SrCaAg2As2 (P-3m1, No. 164) by DFT (r2SCAN) -> cell volume 141.6 Å³, number of formula units Z 1, volume per atom 23.61 Å³
Bi7GaGe8Te20 (P3m1, No. 156) by DFT (LDA) -> cell volume 1036 Å³, number of formula units Z 1, volume per atom 28.79 Å³
SrAg (Pm-3m) by DFT (LDA) -> cell volume (2 atoms) 53.44 Å³
CoCu2 (P-3m1, No. 164) by EAM (force field) -> cell volume 34.79 Å³, number of formula units Z 1
MnPd4 (Cmmm, No. 65) by DFT (r2SCAN) -> cell volume (20 atoms) 297.2 Å³
Hf2Zr10AlGaSb4 (Imm2, No. 44) by PET-OMAD-S (machine-learned potential) -> cell volume 768.9 Å³, number of formula units Z 2
Ge2N (P-3, No. 147) by DFT (r2SCAN) -> cell volume (Z = 24) 1226 Å³
TaWN2 (P3m1, No. 156) by DFT (LDA) -> cell volume (Z = 1) 48.16 Å³
Rb2Si2O5 (Ibam) by DFT (r2SCAN) -> cell volume 1262 Å³, number of formula units Z 8
potassium metagallate (KGaO2) (I-42d, No. 122) by SevenNet-0 (machine-learned potential) -> cell volume 252.9 Å³, number of formula units Z 4, volume per atom 15.81 Å³
hexagonal lithium manganese borate by DFT (r2SCAN) -> cell volume (Z = 3) 180.4 Å³, volume per atom 10.02 Å³
Zr2SeS (Pc, No. 7) by SevenNet-0+D3(BJ) (machine-learned potential) -> cell volume (8 atoms) 149.1 Å³
Sr2AlAu (Amm2) by DFT (r2SCAN) -> cell volume (8 atoms) 254.0 Å³
PtAl7W12O48 (P1, No. 1) by DFT (r2SCAN) -> cell volume 1056 Å³, number of formula units Z 1
MgCdIn4S8 (F-43m, No. 216) by PET-OMAD-S (machine-learned potential) -> cell volume (56 atoms) 1262 Å³, volume per atom 22.54 Å³
AgCd2GaS2Se2 (Cm, No. 8) by DFT-PBEsol -> cell volume (16 atoms) 391.1 Å³, volume per atom 24.44 Å³
KCdP (P6_3/mmc, No. 194) by r2SCAN+rVV10+SOC -> cell volume 162.3 Å³, number of atoms in the cell 6
ZrNb3Fe4P4 (Pm, No. 6) by mBEEF -> cell volume (Z = 1) 151.7 Å³, volume per atom 12.64 Å³
Ru5Al3 (P-6m2) by DFT-PBEsol -> cell volume 111.6 Å³, number of atoms in the cell 8
LiCuO2 (C2/m, No. 12) by r2SCAN+U+rVV10 -> cell volume 72.72 Å³, number of atoms in the cell 8
Au8InSn2 (C2/m, No. 12) by DFT-PBEsol -> cell volume 408.4 Å³, number of atoms in the cell 22
BaAuPdGe2 (I-4m2) by SevenNet-0 (machine-learned potential) -> cell volume 226.9 Å³, number of atoms in the cell 10
Na2Ca2SbBi (P4mm) by DFT-PBEsol -> cell volume (6 atoms) 207.8 Å³, volume per atom 34.63 Å³
ZnPbSb2 (I-42d, No. 122) by r2SCAN+rVV10 -> cell volume 518.9 Å³, number of formula units Z 4